First-principles data

Crystal, Symmetry, Method, Lead 6s occupation number per atom, Pb 6s-band center vs. VBM (occupied states) [eV], Lead 6p occupation number per atom, Indium 5s occupation number per atom, In 5s-band center vs. VBM (occupied states) [eV], Indium 5p occupation number per atom
InPb2NaI6, R3, r²SCAN+rVV10, 2.0, -7.68, 1.6, 2.0, -2.69, 1.0